Fe5MoTi2B2 [P4/mbm] / r²SCAN / states at the Fermi level 0.091 per eV per atom
Ga2In3Sb3Te3 [Pmm2] / optB88-vdW (remark: doubtful: it includes the strain energy of another functional's geometry) / energy of formation -0.2 eV/atom